[r²SCAN] Mg₂GaAsN₄ (Pmn2₁): volume of the unit cell = 188.3 Å³, number of atoms in the cell = 16